Computed values

Formula  Space group  Case  Theory  Remark  Result
tetragonal GaBi (gallium bismuthide)  P4/nmm  -  r2SCAN+rVV10  -  bulk layer spacing d 10.27 Å; shortest distance between atoms in adjacent layers 4.11 Å
tetragonal ZrRhAu2  P4/nmm  -  DFT (r2SCAN)  -  N(EF) with SOC 0.53 per eV per atom
monoclinic YNi2Te3  P2_1/m  -  DFT (r2SCAN)  -  real part of the dielectric function at 633 nm 3.0; imaginary permittivity ε″ at 633 nm 6.2
trigonal Ca2CN2H2  P-3m1  lattice parameters set to Sr2CN2H2 values  AM05  -  elastic tensor component C13 12.29 GPa; elastic tensor component C33 60.46 GPa; elastic tensor component C44 19.84 GPa; polycrystalline Poisson's ratio ν (Hill average) 0.181; longitudinal wave velocity of the polycrystalline aggregate 5.361 km/s; polycrystalline transverse sound velocity 3.345 km/s
monoclinic Na2YNpTe4  P2/m  -  r2SCAN+rVV10  -  calculated smallest valence-to-conduction band separation at the same k-point 1.05 eV
orthorhombic ordered In0.2Al0.8Sb  Imm2  -  DFT (r2SCAN)  -  a-axis length 4.418 Å; b 22.10 Å; c-axis length 6.248 Å; theoretical density 4.527 g/cm³; average nearest-neighbour interatomic distance 2.685 Å
rhombohedral Rb3PaPu3S8  R-3m  -  r2SCAN+rVV10 shifted to the HSE06 gap  -  calculated excess of the optical onset over the energy gap 0.00 eV; direct absorption onset at α = 10 μm⁻¹ 1.68 eV; direct absorption coefficient at 589 nm 0.58 per μm; ideal solar conversion efficiency of a 0.5 micron thick PV cell without phonon-assisted absorption 27.3 %
triclinic C12H12Dy2N2O16  P-1  -  r2SCAN+rVV10  4f levels left out  E_above_hull 122 meV/atom; theoretical density 2.97 g/cm³